{"compound": "barium hexatitanate (BaTi₆O₁₃)", "space_group": "P1̄, no. 2", "system": "(0 0 1) facet, terminated by 2 O over Ti and, on the other side, terminated by BaO over 3 O", "method": "r2SCAN meta-GGA", "averaged surface energy E_surf [J/m2]": 1.03, "occupied surface-state energy relative to the VBM [eV]": 0.12, "tensile surface stress averaged over both faces and all in-plane directions [N/m]": -0.3}
{"compound": "Br₂Li₅N", "space_group": "Immm, no. 71", "method": "HSE06 hybrid DFT", "calculated bandgap energy [eV]": 3.4}
{"compound": "Li6Fe2O7", "space_group": "P-1", "method": "r²SCAN+U shifted to the HSE06 gap", "589 nm refractive index along an indicatrix axis inclined at 33° to b": 2.10, "589 nm refractive index for polarization 8° off the c-axis": 2.39, "index of refraction at 28° to the a-axis for a wavelength of 589 nm": 2.53}
{"compound": "W(110) on MgCO3(10−14) (calcite structure)", "method": "r²SCAN+rVV10", "interlayer distance at the interface [Å]": 2.15}